{"formula": "AgMg2InSe4", "sg": "Cm", "xc": "Boltzmann equation in r²SCAN", "share of the lattice thermal conductivity that is tunnelling between modes in r2SCAN at 300 K [%]": 8.13, "ratio of the best direction's lattice thermal conductivity to the worst's at 300 K by the Boltzmann equation in r2SCAN": 1.81, "lattice thermal conductivity in its worst direction at 300 K by the Boltzmann equation in r2SCAN [W/(m K)]": 0.94, "mean width of the phonons, as a share of their frequency, in r2SCAN at 300 K [%]": 3.9, "mean lattice thermal conductivity at 300 K by the Boltzmann equation in r2SCAN [W/(m K)]": 1.27}